DFT results

compound & space group & case & functional & result \\
\hline
Zr₂O & Pnnm & (001) slab, 9.6 Å thick & DFT (r2SCAN) & surface formation energy 1.8 J m⁻² \\
InScN₂ & R3m & +1.5% axial strain in the [0001] direction & DFT (r2SCAN) & mean transverse strain ε_trans -0.377 % \\